First-principles data

We ran r2SCAN on CoK3S3 [C2/m] and found that its unit cell volume (Z = 4) is 784.3 Å³ and its volume per atom is 28.01 Å³.
When C9Fe3O9Te2 [P-1] is calculated with r2SCAN+rVV10, the unit cell volume (46 atoms) is 750.5 Å³ and the volume per atom is 16.32 Å³.
When LaIn3Si2 [P6/mmm] is calculated with PBEsol, the unit cell volume (6 atoms) is 140.7 Å³.
We ran PBEsol on ordered Sc2AgIn0.5Al0.5 [R-3m] and found that its unit cell volume (hexagonal axes, 24 atoms) is 481.0 Å³ and its volume per atom is 20.04 Å³.